Calculated properties

## Li2NbO3 (space group C2/m)
HSE12+SOC results
theoretical minimum vertical band gap: 2.563 eV
reciprocal of the direction-averaged inverse hole effective mass: 1.904 m_e

## LuWN3 (space group P2_1/m)
HSE06 results
theoretical minimum vertical band gap: 2.142 eV

## LuAlB2O6 (space group R-3), +2.4% biaxial strain in the (0001) plane
HSE06 results
theoretical minimum vertical band gap: 7.714 eV
median energy of optical transitions: 13.76 eV
strain energy per atom: 13.98 meV atom⁻¹
mean in-plane stress (negative in compression): 9.919 GPa

## YSc4InN6 (space group P2/m), on the lattice of YSc4GaN6
HSE06 results
theoretical minimum vertical band gap: 1.511 eV